Calculated properties

compound  space group  functional  result
C19H16N2OS  P1  r2SCAN+rVV10  shear modulus G 4.3 GPa; Young's modulus 11.4 GPa; Poisson's ratio ν 0.34; density ρ 1.42 g cm⁻³; B 11.5 GPa; Ranganathan–Ostoja-Starzewski anisotropy index 3.6
Tl3FeI5  Ibam  r2SCAN+U+rVV10  shear modulus G 9 GPa; Young's modulus 22 GPa
VAl₂₈  I4̄3m, cubic  r²SCAN  shear modulus G 21.6 GPa; Young's modulus 59.8 GPa; Poisson's ratio ν 0.38; density ρ 2.84 g cm⁻³; B 86.5 GPa; Ranganathan–Ostoja-Starzewski anisotropy index 1.5
Dy₂Ni₃Si₅  Ibam, orthorhombic  r²SCAN  shear modulus G 85.3 GPa; Young's modulus 214 GPa; Poisson's ratio ν 0.26; density ρ 7.20 g cm⁻³; B 146 GPa; Ranganathan–Ostoja-Starzewski anisotropy index 0.19
HfMn₅Al₇  Imm2, orthorhombic  r²SCAN  shear modulus G 81.8 GPa; Young's modulus 194 GPa; Poisson's ratio ν 0.18; density ρ 5.59 g cm⁻³; B 102 GPa; Ranganathan–Ostoja-Starzewski anisotropy index 0.28
PtAg₂  Cmcm, orthorhombic  r2SCAN+rVV10  shear modulus G 47 GPa; Young's modulus 128 GPa
Ti2Ge  P-62m  r²SCAN  shear modulus G 80.9 GPa; Young's modulus 204 GPa; Poisson's ratio ν 0.26; density ρ 5.74 g cm⁻³; B 140 GPa; Ranganathan–Ostoja-Starzewski anisotropy index 0.22
HfZr₂CoRh₂Al₃  Amm2, orthorhombic  r²SCAN  shear modulus G 54.7 GPa; Young's modulus 147 GPa; Poisson's ratio ν 0.34; density ρ 7.89 g cm⁻³; B 157 GPa; Ranganathan–Ostoja-Starzewski anisotropy index 1.7